Measured properties

composition	unit cell volume (experimental)
Au2Bi (maldonite, Fd-3m, 24 atoms per cell)	506.5 Å³, or 21.10 Å³ per atom